First-principles data

compound, space group, theory, result
SrLa5In4, P4/mmm, r2SCAN meta-GGA, elastic constant (C11) 49.1 GPa; elastic constant (C12) 23.8 GPa; elastic constant (C13) 31.8 GPa; elastic constant (C33) 45.6 GPa; elastic constant (C44) 23.8 GPa; elastic constant (C66) 31.6 GPa
RbScF2Br2, P4/mmm, r2SCAN meta-GGA, volume 25.3 Å³/atom